| Compound | Space group | Functional | Result |
|---|---|---|---|
| FeIrSe₄ | P2₁/c | r2SCAN meta-GGA | energy above the convex hull 69 meV/atom; cohesive energy Ec 3.96 eV per atom; total DOS at the Fermi energy 0.17 per eV per atom; bare Sommerfeld coefficient 2.34 mJ/(mol K²); volumetric mass density 8.47 g/cm3; formation energy E_f calculated with spin–orbit coupling (SOC) -0.304 eV per atom |
| Sc₆Zn₅In | Immm | r2SCAN meta-GGA | energy above the convex hull 6 meV/atom; cohesive energy Ec 3.25 eV per atom; total DOS at the Fermi energy 0.74 per eV per atom; bare Sommerfeld coefficient 20.9 mJ/(mol K²); volumetric mass density 5.14 g/cm3 |
| NiPdO3 | Imm2 | r2SCAN+U | energy above the convex hull 123 meV/atom; total DOS at the Fermi energy 0.05 per eV per atom; bare Sommerfeld coefficient 0.60 mJ/(mol K²); volumetric mass density 6.45 g/cm3 |
| Ba₂Pd₆PtP | C2/m | r2SCAN meta-GGA | energy above the convex hull 41 meV/atom; cohesive energy Ec 4.41 eV per atom; total DOS at the Fermi energy 0.41 per eV per atom; bare Sommerfeld coefficient 9.7 mJ/(mol K²); volumetric mass density 8.91 g/cm3; formation energy E_f calculated with spin–orbit coupling (SOC) -0.624 eV per atom |
| Sr2Ni3PdSb4 | P-4m2 | r2SCAN meta-GGA | energy above the convex hull 4 meV/atom; cohesive energy Ec 3.82 eV per atom; total DOS at the Fermi energy 0.56 per eV per atom; bare Sommerfeld coefficient 13.1 mJ/(mol K²); volumetric mass density 7.37 g/cm3; formation energy E_f calculated with spin–orbit coupling (SOC) -0.634 eV per atom |
| CaInBi₄ | Cmcm | r2SCAN+rVV10 | energy above the convex hull 122 meV/atom; cohesive energy Ec 2.73 eV per atom; total DOS at the Fermi energy 0.56 per eV per atom; bare Sommerfeld coefficient 7.98 mJ/(mol K²); volumetric mass density 8.74 g/cm3; formation energy E_f calculated with spin–orbit coupling (SOC) -0.230 eV per atom |
| Mn3Zn5 | Cmmm | r2SCAN meta-GGA | energy above the convex hull 22 meV/atom; cohesive energy Ec 2.22 eV per atom; total DOS at the Fermi energy 0.40 per eV per atom; bare Sommerfeld coefficient 7.52 mJ/(mol K²); volumetric mass density 7.25 g/cm3 |
| Ti₃Cu₄Ga₄ | Immm | r2SCAN meta-GGA | energy above the convex hull 23 meV/atom; cohesive energy Ec 4.06 eV per atom; total DOS at the Fermi energy 0.45 per eV per atom; bare Sommerfeld coefficient 11.7 mJ/(mol K²); volumetric mass density 7.21 g/cm3 |
| LuPtGa | Pnma | r2SCAN meta-GGA | energy above the convex hull 0.0 meV/atom; cohesive energy Ec 5.47 eV per atom; total DOS at the Fermi energy 0.44 per eV per atom; bare Sommerfeld coefficient 3.12 mJ/(mol K²); volumetric mass density 13.13 g/cm3; formation energy E_f calculated with spin–orbit coupling (SOC) -1.179 eV per atom |
| BaPt2Sn2 | P4/nmm | r2SCAN meta-GGA | energy above the convex hull 11 meV/atom; cohesive energy Ec 4.84 eV per atom; total DOS at the Fermi energy 0.47 per eV per atom; bare Sommerfeld coefficient 5.60 mJ/(mol K²); volumetric mass density 10.46 g/cm3; formation energy E_f calculated with spin–orbit coupling (SOC) -0.826 eV per atom |
| Ce₂Y₂CI₅ | C2/m | r2SCAN+rVV10 | energy above the convex hull 14 meV/atom; cohesive energy Ec 4.54 eV per atom; total DOS at the Fermi energy 0.39 per eV per atom; bare Sommerfeld coefficient 9.3 mJ/(mol K²); volumetric mass density 5.68 g/cm3; formation energy E_f calculated with spin–orbit coupling (SOC) -1.292 eV per atom |
| MgNi₂Si₂ | Cmcm | r2SCAN meta-GGA | energy above the convex hull 46 meV/atom; cohesive energy Ec 4.47 eV per atom; total DOS at the Fermi energy 0.33 per eV per atom; bare Sommerfeld coefficient 3.85 mJ/(mol K²); volumetric mass density 4.71 g/cm3 |
| Rh₆CuGa₅ | Cmmm | r2SCAN meta-GGA | energy above the convex hull 0.0 meV/atom; cohesive energy Ec 4.90 eV per atom; total DOS at the Fermi energy 0.24 per eV per atom; bare Sommerfeld coefficient 6.8 mJ/(mol K²); volumetric mass density 10.68 g/cm3 |
| YRh2Sn | Fm-3m | r2SCAN meta-GGA | energy above the convex hull 4 meV/atom; cohesive energy Ec 5.38 eV per atom; total DOS at the Fermi energy 0.49 per eV per atom; bare Sommerfeld coefficient 4.68 mJ/(mol K²); volumetric mass density 9.50 g/cm3; formation energy E_f calculated with spin–orbit coupling (SOC) -0.806 eV per atom |
| La₂Ir₃PtSn₄ | P-4m2 | r2SCAN meta-GGA | energy above the convex hull 30 meV/atom; cohesive energy Ec 5.53 eV per atom; total DOS at the Fermi energy 0.55 per eV per atom; bare Sommerfeld coefficient 12.9 mJ/(mol K²); volumetric mass density 11.43 g/cm3; formation energy E_f calculated with spin–orbit coupling (SOC) -0.714 eV per atom |
| Sr₂Ir₄Sn₃Sb | P-4m2 | r2SCAN meta-GGA | energy above the convex hull 31 meV/atom; cohesive energy Ec 4.98 eV per atom; total DOS at the Fermi energy 0.47 per eV per atom; bare Sommerfeld coefficient 11.2 mJ/(mol K²); volumetric mass density 10.62 g/cm3; formation energy E_f calculated with spin–orbit coupling (SOC) -0.515 eV per atom |
| MgIr₇ | Fm-3m | r2SCAN meta-GGA | energy above the convex hull 0.0 meV/atom; cohesive energy Ec 6.60 eV per atom; total DOS at the Fermi energy 0.73 per eV per atom; bare Sommerfeld coefficient 13.84 mJ/(mol K²); volumetric mass density 19.95 g/cm3; formation energy E_f calculated with spin–orbit coupling (SOC) -0.162 eV per atom |
| CaIn₄Bi₂ | P2₁/c | r2SCAN+rVV10 | energy above the convex hull 114 meV/atom; cohesive energy Ec 2.74 eV per atom; total DOS at the Fermi energy 0.34 per eV per atom; bare Sommerfeld coefficient 5.60 mJ/(mol K²); volumetric mass density 7.34 g/cm3; formation energy E_f calculated with spin–orbit coupling (SOC) -0.183 eV per atom |
| MgNi2P2 | I4/mmm | r2SCAN meta-GGA | energy above the convex hull 22 meV/atom; cohesive energy Ec 4.15 eV per atom; total DOS at the Fermi energy 0.41 per eV per atom; bare Sommerfeld coefficient 4.80 mJ/(mol K²); volumetric mass density 5.16 g/cm3 |
| Mo₃PtB₃ | Cmcm | r2SCAN meta-GGA | energy above the convex hull 66 meV/atom; cohesive energy Ec 6.30 eV per atom; total DOS at the Fermi energy 0.36 per eV per atom; bare Sommerfeld coefficient 6.02 mJ/(mol K²); volumetric mass density 10.97 g/cm3; formation energy E_f calculated with spin–orbit coupling (SOC) -0.414 eV per atom |
| V12CuAl3 | Pmmm | r2SCAN meta-GGA | energy above the convex hull 84 meV/atom; cohesive energy Ec 4.55 eV per atom; total DOS at the Fermi energy 1.14 per eV per atom; bare Sommerfeld coefficient 42.9 mJ/(mol K²); volumetric mass density 5.75 g/cm3 |
| PaHIBr | R3m | r2SCAN+rVV10 | energy above the convex hull 5 meV/atom; cohesive energy Ec 4.15 eV per atom; total DOS at the Fermi energy 0.05 per eV per atom; bare Sommerfeld coefficient 0.52 mJ/(mol K²); volumetric mass density 7.21 g/cm3; formation energy E_f calculated with spin–orbit coupling (SOC) -1.094 eV per atom |
| Ba8Al3 | P-1 | r2SCAN meta-GGA | energy above the convex hull 31 meV/atom; cohesive energy Ec 2.57 eV per atom; total DOS at the Fermi energy 0.41 per eV per atom; bare Sommerfeld coefficient 10.7 mJ/(mol K²); volumetric mass density 3.99 g/cm3 |
| Ba2SrBiO6 | P21/c | r2SCAN meta-GGA | energy above the convex hull 62 meV/atom; cohesive energy Ec 4.71 eV per atom; total DOS at the Fermi energy 0.43 per eV per atom; bare Sommerfeld coefficient 10.2 mJ/(mol K²); volumetric mass density 6.40 g/cm3; formation energy E_f calculated with spin–orbit coupling (SOC) -2.143 eV per atom |
| Ca₆CuSb₂ | P-62m | r2SCAN+rVV10 | energy above the convex hull 48 meV/atom; cohesive energy Ec 3.24 eV per atom; total DOS at the Fermi energy 0.13 per eV per atom; bare Sommerfeld coefficient 2.70 mJ/(mol K²); volumetric mass density 3.37 g/cm3; formation energy E_f calculated with spin–orbit coupling (SOC) -0.682 eV per atom |
| Sr₂PaH₈ | Immm | r2SCAN meta-GGA | energy above the convex hull 0.0 meV/atom; cohesive energy Ec 3.14 eV per atom; total DOS at the Fermi energy 0.06 per eV per atom; bare Sommerfeld coefficient 1.6 mJ/(mol K²); volumetric mass density 5.39 g/cm3; formation energy E_f calculated with spin–orbit coupling (SOC) -0.538 eV per atom |
| LaCu₂AsN | Cmcm | r2SCAN meta-GGA | energy above the convex hull 25 meV/atom; cohesive energy Ec 4.59 eV per atom; total DOS at the Fermi energy 0.31 per eV per atom; bare Sommerfeld coefficient 3.70 mJ/(mol K²); volumetric mass density 7.55 g/cm3 |
| Ba₂NiCuSb₂ | P-6m2 | r2SCAN+rVV10 | energy above the convex hull 65 meV/atom; cohesive energy Ec 3.95 eV per atom; total DOS at the Fermi energy 0.50 per eV per atom; bare Sommerfeld coefficient 7.08 mJ/(mol K²); volumetric mass density 6.29 g/cm3; formation energy E_f calculated with spin–orbit coupling (SOC) -0.768 eV per atom |
| YCo₂SnC | Cmcm | r2SCAN meta-GGA | energy above the convex hull 91 meV/atom; cohesive energy Ec 5.14 eV per atom; total DOS at the Fermi energy 0.45 per eV per atom; bare Sommerfeld coefficient 5.25 mJ/(mol K²); volumetric mass density 7.36 g/cm3; formation energy E_f calculated with spin–orbit coupling (SOC) -0.256 eV per atom |
| Pd6Cu5P | Immm | r2SCAN meta-GGA | energy above the convex hull 13 meV/atom; cohesive energy Ec 4.19 eV per atom; total DOS at the Fermi energy 0.28 per eV per atom; bare Sommerfeld coefficient 7.9 mJ/(mol K²); volumetric mass density 10.3 g/cm3 |
| Ni₂Cu | Cmcm | r2SCAN meta-GGA | energy above the convex hull 60 meV/atom; cohesive energy Ec 4.34 eV per atom; total DOS at the Fermi energy 1.21 per eV per atom; bare Sommerfeld coefficient 8.55 mJ/(mol K²); volumetric mass density 9.29 g/cm3 |
| Cu₂Au₄AlSb | R-3m | r2SCAN meta-GGA | energy above the convex hull 102 meV/atom; cohesive energy Ec 3.51 eV per atom; total DOS at the Fermi energy 0.32 per eV per atom; bare Sommerfeld coefficient 6.00 mJ/(mol K²); volumetric mass density 12.87 g/cm3; formation energy E_f calculated with spin–orbit coupling (SOC) -0.065 eV per atom |